| formula | symmetry | functional | result |
|---|---|---|---|
| PoRb4S | No. 166 | r²SCAN+rVV10 | hole mass (in the ab plane) 3.8 m_e |
| YFeAl2 | Cmcm | DFT-r2SCAN | calculated band gap 0.00 eV |